First-principles data

When a neutral vacancy on the N sublattice (V_N) in Zn3ScN3 (space group P63/mmc) is calculated with r2SCAN, the vacancy-induced change in total magnetic moment is 1 μ_B. We ran r2SCAN on a neutral vacancy on the Cd sublattice (V_Cd) in Cd2SnSiP4 (space group I-4) and found that its vacancy-induced change in total magnetic moment is 1.8 μ_B. We ran r2SCAN on a neutral Ga vacancy in GaAlSb2 (space group R3m) and found that its vacancy-induced change in total magnetic moment is 0.00 μ_B. We ran r²SCAN+U on a neutral O vacancy in layered LiCrO2 (space group R-3m) and found that its vacancy-induced change in total magnetic moment is 0.00 μ_B. When a neutral vacancy on the Te sublattice (V_Te) in NaAcTe2 (space group R-3m) is calculated with r²SCAN+rVV10, the vacancy-induced change in total magnetic moment is 0.00 μ_B. We ran r2SCAN on a neutral vacancy on the O sublattice (v_O) in NaCu5V2O12 (space group Pn-3) and found that its vacancy-induced change in total magnetic moment is -2 μ_B. We ran r²SCAN+U on a neutral vacancy on the O sublattice (V_O) in Tl8Ru8O27 (space group C2) and found that its vacancy-induced change in total magnetic moment is 0.00 μ_B. We ran r2SCAN on a neutral Cr vacancy in Rh2CrSn (space group I4/mmm) and found that its vacancy-induced change in total magnetic moment is 3.05 μ_B. We ran r2SCAN on a neutral N vacancy in NaCa2CoN3 (space group Cmcm) and found that its vacancy-induced change in total magnetic moment is 1 μ_B. When a neutral Co vacancy in Co5Al3Ge2 (space group R-3m) is calculated with r2SCAN, the vacancy-induced change in total magnetic moment is -0.46 μ_B. We ran r2SCAN on a neutral vacancy on the N sublattice (V_N) in Zr3GaN (space group Cmcm) and found that its vacancy-induced change in total magnetic moment is 0.00 μ_B. When a neutral vacancy on the Se sublattice (V_Se) in Li7BiSe2 (space group Immm) is calculated with r2SCAN, the vacancy-induced change in total magnetic moment is 0.00 μ_B. We ran r2SCAN on a neutral vacancy on the O sublattice (V_O) in pyrochlore gadolinium stannate and found that its vacancy-induced change in total magnetic moment is 0.00 μ_B. We ran r²SCANh on a neutral vacancy on the O sublattice (V_O) in Bi4W2TeO15 (space group C2/c) and found that its vacancy-induced change in total magnetic moment is 0.00 μ_B. We ran r2SCAN on a neutral Fe vacancy in CeFeGe2 (space group Immm) and found that its vacancy-induced change in total magnetic moment is 0.36 μ_B. We ran r2SCAN on a neutral vacancy on the In sublattice (V_In) in In2Si2O5 (space group Fm-3m) and found that its vacancy-induced change in total magnetic moment is 0.00 μ_B.